| Formula | Symmetry | Functional | Longest center-to-vertex distance in the F coordination polyhedron [Å] |
|---|---|---|---|
| InMoO₄F | C2/m | r2SCAN | 2.123 |